Computed values

Formula & Symmetry & Case & Theory & Remark & Result \\
\hline
calcite-type ScBO3 & R-3c & (10-17) surface, ending in half a plane of ScO2 over BO & DFT (r2SCAN) & - & Δz of surface Sc (positive away from the slab center) -0.57 Å \\
cadmium germanium phosphide chalcopyrite(110) surface & - & - & DFT (r2SCAN) & - & γ$_{surf}$ 0.7 J m-2 \\
ordered GaSe$_{0.75}$S$_{0.25}$ & P6$_3$mc & - & r2SCAN+rVV10 and r2SCAN & - & Fröhlich α (holes) 0.600; hole polaron binding energy 20 meV; polaron-renormalized hole effective mass 0.46 mₑ; average energy of the polar longitudinal-optic modes 34 meV \\
MgZn2O3 & Cc & - & DFT (r2SCAN) & - & ΔH$_f$ -2.0 eV atom⁻¹ \\
orthorhombic AlGaN$_2$(100) [wurtzite (11-20)] with a HfO$_2$(210) [Pca2$_1$] overlayer & - & - & r2SCAN+rVV10 & - & work of separation W$_{sep}$ 2.21 J m-2; d$_{min}$ (film–substrate) 1.81 Å; potential step due to the interface dipole -0.263 eV \\
C$_4$H$_8$N$_2$NiO$_6$ & P2$_1$/c & - & r2SCAN+U+rVV10 & - & mean atoms-in-molecules (AIM) charge on N -1.36 e; mean atoms-in-molecules (AIM) charge on H 0.30 e; mean atoms-in-molecules (AIM) charge on Ni 1.41 e; mean atoms-in-molecules (AIM) charge on C 1.62 e; mean atoms-in-molecules (AIM) charge on O -1.26 e \\
CuGeSiP$_3$ & Cm & - & r2SCAN+SOC & The undoped crystal's own electrons and holes change the coefficient by 10 μV/K or more up to 10²⁰ per cm³ at 300 K, up to 10²⁰ at 600 K and up to 10²⁰ at 900 K, and the second set's often at heavier doping and lower temperature too. Those values, of which some even have their sign reversed, hang on the overlap, and on giving electrons and holes the same relaxation time. r2SCAN can close a real gap. HSE06 gives these bands a gap of 0.37 eV & intrinsic carrier concentration at 300 K 3.9e+19 per cm³; intrinsic carrier concentration at 600 K 8.1e+19 per cm³; intrinsic carrier concentration at 900 K 1.4e+20 per cm³ \\
AcNiOsO$_6$ & P312 & - & r2SCAN+U & - & unsigned on-site spin magnetic moment (Ni, w/ SOC) 1.65 μB; unsigned on-site spin magnetic moment (Os, w/ SOC) 0.38 μB \\
TaNb$_2$Si$_2$ & P4/mbm & - & DFT (r2SCAN) & - & Re(ε) at 633 nm 0.30; Im(ε) at 633 nm 23 \\
Na$_2$HgPb(001) surface & Cmcm & - & r2SCAN+rVV10 & - & WF 3.4 eV \\
Mg5In5Ga2 & C2/m & - & DFT (r2SCAN) & - & plasma frequency 6.75 eV; Fermi velocity v$_F$ (rms) 10.1 ×10⁵ m/s; product of electrical resistivity ρ and carrier mean free path λ 11.6 ×10⁻¹⁶ Ω m²; minimum plasma frequency 6.26 eV; maximum plasma frequency 7.05 eV; ρ$_{0λ}$ along the best axis 10.8 ×10⁻¹⁶ Ω m² \\
ReNClF5 & P21/m & - & r2SCAN+rVV10 & - & conduction-band effective mass 42.00 mₑ \\
CaRhCoP2 & I-4m2 & - & PET-OMat-S (machine-learned potential) & - & volume 15 A^3/atom \\
Ba2SiS8O28 & P21/c & - & DFT (r2SCAN) & - & theoretical E$_{gap}$ 5.9 eV \\
Sr$_2$ZnRhO$_6$ & I4/m & - & DFT (r2SCAN) & - & largest magnetic moment from the spin density integrated over an atomic sphere 1.24 μB \\
Al$_4$(P$_2$S$_6$)$_3$ & C2 & - & r2SCAN+rVV10 and r2SCAN & - & elastic constant C$_{11}$ 125 GPa; elastic constant C$_{12}$ 30.3 GPa; elastic constant C$_{13}$ 3.9 GPa; elastic constant C$_{22}$ 126 GPa; elastic constant C$_{23}$ 3.9 GPa; elastic constant C$_{33}$ 35.4 GPa \\